[rVV10] SiAsS in P-1, under uniaxial strain of +2.4% in the [100] direction, other dimensions fixed: lowest Γ-point phonon frequency excluding acoustic modes (imaginary reported as negative) = 102.1 cm⁻¹